{"formula": "PtPd5Zr2", "sg": "No. 55", "xc": "r2SCAN", "colour CIELAB (L*)": 83, "colour CIELAB (a*)": 0.00, "colour CIELAB (b*)": -3, "colour CIELAB (C*)": 3}
{"formula": "1T-RhTe2", "sg": "P-3m1", "xc": "r2SCAN+rVV10", "colour CIELAB (L*)": 79, "colour CIELAB (a*)": -1, "colour CIELAB (b*)": -1, "colour CIELAB (C*)": 1}